Simulation summary

At the r²SCAN level, orthorhombic Au<sub>5</sub>Sn [Cmmm, no. 65] shows a density of states at the Fermi energy including spin-orbit interaction of 0.29 per eV per atom.

At the r²SCAN level, tetragonal La<sub>2</sub>FeIr<sub>4</sub>Ge<sub>3</sub> [P-4m2, no. 115] shows a density of states at the Fermi energy including spin-orbit interaction of 0.57 per eV per atom.

At the r2SCAN+rVV10 level, BaAgAuSb2 [I-4m2] shows a density of states at the Fermi energy including spin-orbit interaction of 0.24 per eV per atom.

At the r2SCAN+rVV10 level, orthorhombic CaPdBi<sub>2</sub> [Cmcm, no. 63] shows a density of states at the Fermi energy including spin-orbit interaction of 0.42 per eV per atom.

According to r²SCAN, orthorhombic EuPdTl<sub>2</sub> [Cmcm, no. 63] has a density of states at the Fermi energy including spin-orbit interaction of 0.74 per eV per atom.

At the r²SCAN level, YPt8 [I4/mmm] shows a density of states at the Fermi energy including spin-orbit interaction of 1.07 per eV per atom and a binding energy per atom relative to free atoms (SOC included) of 5.45 eV per atom.

According to r²SCAN, hexagonal Ca<sub>3</sub>PtGa<sub>3</sub>Ge<sub>2</sub> [P-62m, no. 189] has a density of states at the Fermi energy including spin-orbit interaction of 0.26 per eV per atom.

According to r²SCAN, Mn6Co5Ir [Immm] has a density of states at the Fermi energy including spin-orbit interaction of 0.72 per eV per atom and a binding energy per atom relative to free atoms (SOC included) of 4.25 eV per atom.

At the r²SCAN level, tetragonal PtAl<sub>4</sub>Ge [P4/mmm, no. 123] shows a density of states at the Fermi energy including spin-orbit interaction of 0.20 per eV per atom.

According to r²SCAN, LaRhSn3 [I4mm] has a density of states at the Fermi energy including spin-orbit interaction of 0.33 per eV per atom.

According to r²SCAN, cubic RhInSb [F-43m, no. 216] has a density of states at the Fermi energy including spin-orbit interaction of 0.39 per eV per atom.

According to r²SCAN, trigonal MgHf<sub>2</sub>Pd<sub>3</sub> [P-3m1, no. 164] has a density of states at the Fermi energy including spin-orbit interaction of 0.59 per eV per atom.

At the r²SCAN level, monoclinic Ba<sub>2</sub>Pd<sub>6</sub>CuSb [C2/m, no. 12] shows a density of states at the Fermi energy including spin-orbit interaction of 0.34 per eV per atom.

At the r²SCAN level, NiPt [Pmma] shows a density of states at the Fermi energy including spin-orbit interaction of 0.88 per eV per atom and a binding energy per atom relative to free atoms (SOC included) of 4.94 eV per atom.

According to r²SCAN, hexagonal Ta<sub>6</sub>CrGa<sub>2</sub> [P-62m, no. 189] has a density of states at the Fermi energy including spin-orbit interaction of 0.83 per eV per atom.

According to r2SCAN+rVV10, TlCu2HgBr6 [R-3] has a density of states at the Fermi energy including spin-orbit interaction of 0.63 per eV per atom.

According to r²SCAN, Sr2IrCu3Sn4 [P-4m2] has a density of states at the Fermi energy including spin-orbit interaction of 0.45 per eV per atom.

According to r²SCAN, orthorhombic Au<sub>14</sub>InSb [Amm2, no. 38] has a density of states at the Fermi energy including spin-orbit interaction of 0.30 per eV per atom.

At the r²SCAN level, orthorhombic RhAuGa<sub>4</sub> [Imma, no. 74] shows a density of states at the Fermi energy including spin-orbit interaction of 0.34 per eV per atom.

According to r²SCAN, hexagonal Sc<sub>3</sub>PtZn<sub>3</sub>Si<sub>2</sub> [P-62m, no. 189] has a density of states at the Fermi energy including spin-orbit interaction of 0.38 per eV per atom and a binding energy per atom relative to free atoms (SOC included) of 4.24 eV per atom.

At the r²SCAN level, orthorhombic RhPt<sub>3</sub> [Cmmm, no. 65] shows a density of states at the Fermi energy including spin-orbit interaction of 1.58 per eV per atom and a binding energy per atom relative to free atoms (SOC included) of 5.18 eV per atom.

According to r²SCAN, monoclinic Sc<sub>2</sub>TaC<sub>2</sub> [C2/c, no. 15] has a density of states at the Fermi energy including spin-orbit interaction of 0.32 per eV per atom and a binding energy per atom relative to free atoms (SOC included) of 6.88 eV per atom.

At the r2SCAN+rVV10 level, Sb [Pmma] shows a density of states at the Fermi energy including spin-orbit interaction of 0.33 per eV per atom.

According to r²SCAN, hexagonal BaPd<sub>3</sub>Sn<sub>2</sub> [P6/mmm, no. 191] has a density of states at the Fermi energy including spin-orbit interaction of 0.64 per eV per atom.